Computed values

PBE predicts that LiB₂H₇ (Fdd2, No. 43) has a net magnetic moment of 0.00 μB per formula unit.